DFT results

At the HSE06 + SOC level, holes in SrBiO$_{3}$ (C2/m) shows a Seebeck coefficient at 300 K (doping 1e+18 per cm³) of 627 μV/K, a Seebeck coefficient at 300 K (doping 1e+19 per cm³) of 429 μV/K, a Seebeck coefficient at 300 K (doping 1e+20 per cm³) of 233 μV/K and a Seebeck coefficient at 300 K (doping 1e+21 per cm³) of 64 μV/K.
According to HSE06 + SOC, holes in CaAg$_{2}$F$_{8}$ (I422) has a Seebeck coefficient at 300 K (doping 1e+18 per cm³) of 659 μV/K, a Seebeck coefficient at 300 K (doping 1e+19 per cm³) of 461 μV/K, a Seebeck coefficient at 300 K (doping 1e+20 per cm³) of 269 μV/K and a Seebeck coefficient at 300 K (doping 1e+21 per cm³) of 120 μV/K.